r²SCAN+U shifted to the HSE06 gap predicts that BaMn3P4O14 (space group P21/c) has an E_onset (direct absorption, α = 1/μm) of 6.25 eV, a calculated offset of the absorption onset above the band gap of 1.03 eV, an E_onset (direct absorption, α = 10/μm) of 7.76 eV, a direct contribution to the absorption coefficient at 589 nm of 0.00 per μm and an ideal solar cell efficiency for a 0.5 μm thick absorber with direct absorption only of 0.0 %.

r²SCAN+rVV10 gives H3O4N (space group Pna21) a formation energy per atom of -0.74 eV atom⁻¹.

r2SCAN gives the (11-21) surface of LiEu4(CN2)3I3 (space group P63/mmc) (ending in N over I, from the bulk band edges) a valence band maximum below the vacuum level of 2.87 eV.

r2SCAN gives Fe3VSe4 (space group P-4) an energy offset ΔE to the next same-spin valence band of 0.07 eV.

BLYP gives rock-salt BaTe (at p = 0.5 GPa) a calculated minimum direct band gap of 1.957 eV.

r²SCAN+rVV10 predicts that amorphous Al46Si38Hf16 oxide (remark: a learned potential made the glass) has a density ρ of 3.89 g/cm3.

r²SCAN+rVV10 gives Sc2I2Br (space group C2/m) an electron band mass of 1.80 m₀.

r2SCAN predicts that PdNiSc2 (space group P4/mmm) has a bulk resistivity times mean free path along the axis where the product is largest of 8.42 ×10⁻¹⁶ Ω m².